DFT results

| compound | symmetry | theory | result |
|---|---|---|---|
| Sr3Ga2O6 | R-3m | r2SCAN+U | cell volume (hexagonal axes) 1605 Å³; number of atoms in the cell 99 |
| triclinic C18H14Cl4CuN4O10 | P-1, No. 2 | r2SCAN+rVV10 | cell volume 529.4 Å³; number of atoms in the cell 51 |
| tetragonal Li2Zn3S4 | P-42m, No. 111 | DFT-r2SCAN | cell volume 163.6 Å³; number of formula units Z 1; volume per atom 18.18 Å³ |
| orthorhombic LaYFe2O6 | Pmc2_1, No. 26 | PBE+U | cell volume (Z = 2) 240.8 Å³ |
| orthorhombic CuPt(CN)4 | Cmcm, No. 63 | r2SCAN+rVV10 | cell volume (Z = 4) 654.0 Å³; volume per atom 16.35 Å³ |
| monoclinic CaCd2C3N6 | C2/m, No. 12 | AM05 | cell volume 328.3 Å³; number of formula units Z 2 |
| Sr5CoSn3O12 | Cm | PBE+U | cell volume 621.2 Å³; number of atoms in the cell 42 |
| Rb2PdBr3I | Amm2 | LAK | cell volume (Z = 2) 546.4 Å³; volume per atom 39.03 Å³ |